At the DFT (PBE) level, K<sub>2</sub>AgTaS<sub>4</sub> (#70) shows a volume of the unit cell of 1868 Å³ and a number of atoms in the cell of 64.

At the PET-MAD-S 1.6+D3(BJ) (machine-learned potential) level, Cd<sub>3</sub>ZnS<sub>3</sub>Se (#6) shows a volume of the unit cell of 194.0 Å³ and a number of atoms in the cell of 8.

At the PET-OMat-S (machine-learned potential) level, Th<sub>3</sub>Ge<sub>2</sub> (#127) shows a cell volume of 266.9 Å³ and a number of formula units Z of 2.

According to r2SCAN meta-GGA, TiS (#187) has a unit cell volume of 29.66 Å³ and a number of formula units Z of 1.

At the PET-OMat-S (machine-learned potential) level, CsAcS<sub>2</sub> (#166) shows a unit cell volume (hexagonal axes, Z = 3) of 425.4 Å³ and a volume per atom of 35.45 Å³.

According to r²SCAN+rVV10, Rb<sub>2</sub>NaRhBr<sub>6</sub> (#164) has a unit-cell volume (Z = 1) of 313.6 Å³.

According to PET-OMAD-S+D3(BJ) (machine-learned potential), Mg<sub>3</sub>S<sub>2</sub>Se (#44) has a cell volume V of 275.4 Å³ and a number of atoms in the cell of 12.

According to DFT-LDA, GaAl<sub>5</sub>N<sub>5</sub>As (#146) has a unit-cell volume (hexagonal axes, 36 atoms) of 429.5 Å³.